DFT results

crystal & space group & case & method & cubic anharmonic force as a percentage of the harmonic force at classical thermal displacements & percentage contribution of four-phonon processes to the scattering of heat-carrying phonons & percentage of lattice thermal conductivity from wave-like tunnelling \\
\hline
KNaMnO2 & Cccm & at 300 K & r²SCAN+U & 24 & 26 & 31 \\
BaCaMn₂O₅ & P4/mmm & temp. 300 K & r²SCAN+U & 16 & 7 & 4 \\